Calculated properties

Formula; Space group; Case; Method; Remark; Calculated band gap [eV]
Li6P2Te7Se; Pm; -; DD-r²SCANH; -; 1.90
CsHTe; Amm2; -; r²SCAN+rVV10; -; 0.77
C3H3IN2O3; P2_1/m; at 3 GPa; r²SCAN+D3(BJ); -; 2.62
CdZnLa4As8; I-42m; -; DFT-PBEsol; -; 0.00
Zn2SnGeAs4; Pc; 2 + 2 superlattice; evGW@r²SCAN; doubtful: a label or description may not fit the structure that was computed; 0.78
Bi4Hg3; R-3m; -; r²SCAN+D4; -; 0.00
GaMnMo4Se8; F-43m; -1% biaxial strain in the (111) plane; DFT-PBEsol; -; 0.00
Fe2Ca3O4Cl2; I4/mmm; on the lattice of Sr3Fe2O4Cl2; r²SCAN+rVV10; -; 0.00